Simulation summary

HSE06 run on orthorhombic hafnium dioxide (HfO2) [#29], interstitial hydrogen complexed with interstitial hydrogen finished: metastable double donor level (2+/+) above Ev = 5.29 eV, metastable double donor level (2+/+) below Ec = 0.79 eV, metastable donor level (+/0) above Ev = 2.37 eV, metastable donor level (+/0) below Ec = 3.71 eV, metastable acceptor level (0/-) above Ev = 5.88 eV, metastable acceptor level (0/-) below Ec = 0.21 eV
r2SCAN run on cubic yttrium(III) oxide, oxygen self-interstitial complexed with the oxygen self-interstitial finished: metastable acceptor level (0/-) above Ev = 1.26 eV, metastable double acceptor level (-/2-) above Ev = 0.93 eV, metastable triple acceptor level (2-/3-) above Ev = 2.23 eV